DFT results

[r2SCAN with HSE06 band edges] indium orthovanadate-V, vanadium interstitial (remark: further charges may be stable): (5+/4+) charge transition level above the VBM = 1.76 eV, (4+/3+) charge transition level above the VBM = 1.91 eV, (3+/2+) charge transition level above the VBM = 2.14 eV
[r2SCAN+rVV10 with HSE06 band edges] SSe₃Si₂ (space group Cm, no. 8), interstitial H (Hᵢ): (+/-) charge transition level above the VBM = 1.71 eV, (+/-) charge transition level below the CBM = 1.18 eV
[r²SCAN] amorphous Hf₂Si₂N₂O₅, interstitial C (Cᵢ), avg. over sites (remark: the same calculation in HSE06 failed its lab check in oxides; a learned potential made the glass): (2+/0) charge transition level above the VBM = 1.65 eV, (+/-) charge transition level above the VBM = 1.77 eV, (0/2-) charge transition level above the VBM = 2.03 eV, (2+/2-) charge transition level above the VBM = 1.84 eV
[DD-RSH-CAM] tetragonal perovskite barium titanium oxide, Si-on-O substitution (Si_O), 1b site (0.5, 0.5, 0.04) (remark: By its imaginary polar vibration the perfect crystal would distort at 0 K, and these numbers are for the undistorted form): (3+/2+) charge transition level above the VBM = 3.21 eV, (3+/2+) charge transition level below the CBM = 1.13 eV, (2+/+) charge transition level above the VBM = 3.39 eV, (2+/+) charge transition level below the CBM = 0.95 eV
[DD-RSH-CAM] leiteite (zinc metaarsenite), Li-on-Zn substitution (Li_Zn) (remark: further charges may be stable): (0/-) charge transition level above the VBM = 1.64 eV, (0/-) charge transition level below the CBM = 4.37 eV
[PBE0] hafnium zirconate (HfZrO₄) (space group Pc, no. 7), pair made of a Sc-on-Hf substitution and a W-on-Hf substitution (Sc_Hf–W_Hf), alloy in an ordered configuration (remark: some electrons of Sc_Hf–W_Hf(-4) may be the host's own; some electrons of Sc_Hf–W_Hf(-5) may be the host's own): (4-/5-) charge transition level above the VBM = 5.90 eV
[DD-RSH-CAM] Sr(SCN)2 (space group C2/c), N on S's site: (+/0) charge transition level above the VBM = 1.57 eV, (+/0) charge transition level below the CBM = 4.96 eV, (0/-) charge transition level above the VBM = 2.79 eV, (0/-) charge transition level below the CBM = 3.73 eV
[DD-RSH-CAM] CN₄Si₂ (space group Aea2, no. 41), N vacancy (V_N), 8b site (0.03, 0.09, 0.06) (remark: further charges may be stable): (+/0) charge transition level above the VBM = 3.90 eV, (+/0) charge transition level below the CBM = 3.56 eV, (0/-) charge transition level above the VBM = 5.00 eV, (0/-) charge transition level below the CBM = 2.46 eV
[HSE06] cesium sodium titanium oxide CsNaTiO₃ (space group Cmcm, no. 63), Ti-on-Na antisite (Ti_Na) (remark: further charges may be stable): (3+/2+) charge transition level above the VBM = 2.81 eV, (3+/2+) charge transition level below the CBM = 2.35 eV, (2+/+) charge transition level above the VBM = 3.97 eV, (2+/+) charge transition level below the CBM = 1.20 eV, (+/-) charge transition level above the VBM = 4.60 eV, (+/-) charge transition level below the CBM = 0.56 eV
[HSE06] CuGeLa₃Se₇ (space group P6₃, no. 173), Mg-on-Cu substitution (Mg_Cu) (remark: further charges may be stable): (+/0) charge transition level above the VBM = 2.11 eV, (+/0) charge transition level below the CBM = 0.03 eV
[HSE06] magnesium monoxide (MgO) (space group Fm3̄m, no. 225), pair made of a F-on-O substitution and a F-on-O substitution (F_O–F_O): (2+/0) charge transition level above the VBM = 5.99 eV, (2+/0) charge transition level below the CBM = 0.55 eV
[HSE06] cinnabar (mercury(II) sulfide) (space group P3₂21, no. 154), Ag-on-Hg substitution (Ag_Hg): (0/-) charge transition level above the VBM = 0.60 eV, (0/-) charge transition level below the CBM = 1.70 eV
[DD-RSH-CAM] rutile tin(IV) oxide, O interstitial (Oᵢ): (2+/+) charge transition level above the VBM = 1.21 eV, (2+/+) charge transition level below the CBM = 2.94 eV, (+/0) charge transition level above the VBM = 1.92 eV, (+/0) charge transition level below the CBM = 2.23 eV
[r2SCAN with HSE06 band edges] BaZnF4 (space group Cmc21), Zn vacancy (remark: further charges may be stable): (-/2-) charge transition level above the VBM = 2.29 eV, (-/2-) charge transition level below the CBM = 4.85 eV
[r2SCAN with HSE06 band edges] tetragonal strontium tin oxide (space group I4/mcm, no. 140), Sb-on-Sn substitution (Sb_Sn): (+/0) charge transition level above the VBM = 3.46 eV, (+/0) charge transition level below the CBM = 0.01 eV
[r²SCAN] 4H-SiC (space group P63mc), C on Si's site next to interstitial H: (+/0) charge transition level above the VBM = 1.11 eV, (0/-) charge transition level above the VBM = 2.23 eV